DFT results

crystal; symmetry; method; remark; formation energy per atom [eV atom⁻¹]; experimental value
NaRaTaSe4; P2_1/m, No. 11; r²SCAN+rVV10; -; -1.40; -
Ta5Nb3; P4/mmm, No. 123; PET-OMAD-S (machine-learned potential); -; 0.00; -
BeHg2Te3; Cmc2_1, No. 36; DFT-LDA; doubtful: it includes the strain energy of another functional's geometry; -0.17; -
Na2HgGeS4; I-42m, No. 121; PET-OMAD-S+D3(BJ) (machine-learned potential); -; -0.72; -
YAsSb; P4/nmm, No. 129; PBEsol+D3(BJ); doubtful: it includes the strain energy of another functional's geometry; -0.87; -
Mo8Co; I4/mmm; GGA-PBEsol; -; 0.10; -
Zr2Co3NiSi4; P-4m2, No. 115; r²SCAN; doubtful; -0.78; -
ZnSbInS4; Imma, No. 74; GGA-PBEsol; -; -0.49; -
RuCo2Al3; P4/mmm; GGA-PBEsol; -; -0.62; -
Cs2NpTe3; Cmcm, No. 63; r²SCAN+rVV10; -; -1.20; -
RbInBr3; P-3; r²SCAN+rVV10; -; -1.40; -
CuSCN; Pbca; PBE+D3; -; 0.21; -
GeSSe; P2, No. 3; r²SCAN+D3(BJ); -; -0.34; -
Na2LaO2; P-3m1, No. 164; r²SCAN+rVV10; -; -2.27; -
PaIr3B2; P6/mmm, No. 191; r²SCAN; -; -0.71; -
Ba8Sb5Cl; I-4, No. 82; r²SCAN+rVV10; -; -1.51; -
rhodium vanadate; Pnc2, No. 30; r²SCAN; -; -1.84; -
Y3Mg3Ag2; P-62m, No. 189; r²SCAN; -; -0.18; -
RbKPdH2; I4mm, No. 107; r²SCAN; -; -0.30; -
Mg4HfPt15; P4/mmm; r²SCAN; -; -0.74; -
TiIn2Sn; P2/m; r²SCAN; -; -0.19; -
SnBr2; P63/m; r²SCAN+rVV10; -; -0.83; SnBr2 (Pnma): formation enthalpy -63.6 kcal/mol (single crystal, 298 K)
BaCuAs; P6_3/mmc, No. 194; PET-MAD-S 1.6 (machine-learned potential); -; -0.92; -
Sr4Tc3O10; I4/mmm, No. 139; r²SCAN; -; -2.51; -